First-principles data

With WC, we obtain for Ni2GeSi [Pmc21] a cell volume V of 100.8 Å³ and a number of formula units Z of 2.
Calculations on calcium cobalt boride (CaCoB2) [#62] with DFT (r2SCAN) yield a cell volume V of 184.3 Å³ and a number of atoms in the cell of 16.
Calculations on Sr3BO3P [#194] with DFT (r2SCAN) yield a cell volume V of 305.6 Å³ and a number of atoms in the cell of 16.
With DFT (r2SCAN), we obtain for SrLaTe2 [R-3m] a cell volume V (hexagonal axes) of 427.2 Å³ and a number of atoms in the cell of 12.
With DFT-PBEsol, we obtain for strontium copper germanide (SrCuGe) [#187] a cell volume V (Z = 1) of 68.11 Å³ and a volume per atom of 22.70 Å³.
With DFT (LDA), we obtain for alpha-alumina a cell volume V (hexagonal axes) of 249.1 Å³ and a number of atoms in the cell of 30.
Calculations on ErPO4 [I41/amd] with rev-vdW-DF2 yield a cell volume V (24 atoms) of 281.8 Å³ and a volume per atom of 11.74 Å³.
With r2SCAN+rVV10, we obtain for the Y-Ni-Al compound YNiAl2 [#63] a cell volume V of 281.4 Å³ and a number of formula units Z of 4.
With optB88-vdW, we obtain for Ba2LaNbO6 [R-3] a cell volume V (hexagonal axes, Z = 3) of 493.8 Å³.
Calculations on ordered NbMnNiAl0.75Ga0.25 [#215] with hybrid DFT (HSE06) yield a cell volume V (16 atoms) of 210.0 Å³.
Calculations on CaTiO3 [Amm2] with AM05 yield a cell volume V of 115.6 Å³ and a number of formula units Z of 2.
Calculations on GaInB2P3Sb [#8] with hybrid DFT (HSE06) yield a cell volume V (16 atoms) of 291.4 Å³ and a volume per atom of 18.21 Å³.
With r2SCAN+rVV10, we obtain for Ca2MgB2O6 [#12] a cell volume V (Z = 2) of 224.8 Å³.
With r2SCAN+SOC, we obtain for sodium lithium fluoride (NaLi2F3) [#71] a cell volume V of 117.2 Å³, a number of formula units Z of 2 and a volume per atom of 9.766 Å³.
With vdW-DF-cx, we obtain for NaSe (sodium diselenide) [#12] a cell volume V (8 atoms) of 198.3 Å³.
Calculations on NbAs (niobium arsenide) [#109] with B3LYP yield a cell volume V (8 atoms) of 144.1 Å³ and a volume per atom of 18.01 Å³.
Calculations on GaAlAs2 [Pmc21] with DFT-PBEsol yield a cell volume V of 183.9 Å³, a number of formula units Z of 2 and a volume per atom of 22.99 Å³.
With MACE-MPA-0 (machine-learned potential), we obtain for Cr2Sr3O5Br2 [#139] a cell volume V (Z = 2) of 430.4 Å³.
With DFT (r2SCAN), we obtain for indium gallium aluminum phosphide (InGaAlP3) [#186] a cell volume V (Z = 2) of 265.5 Å³.
Calculations on chromium titanium vanadium carbide (CrTi2VC4) [#12] with MACE-MPA-0 (machine-learned potential) yield a cell volume V of 147.0 Å³ and a number of atoms in the cell of 16.
With DFT-PBEsol, we obtain for Pb3FeNb2O9 [P-3m1] a cell volume V (15 atoms) of 193.1 Å³.
Calculations on ordered Mg0.5Cd0.5Te [#38] with hybrid DFT (HSE06) yield a cell volume V of 565.4 Å³ and a number of atoms in the cell of 16.
With DFT (r2SCAN), we obtain for α-tin [#227] a cell volume V (8 atoms) of 283.0 Å³ and a volume per atom of 35.37 Å³.
Calculations on the Pd-Al-Cd compound Pd9Al2Cd [#164] with HISS yield a cell volume V (Z = 1) of 180.0 Å³.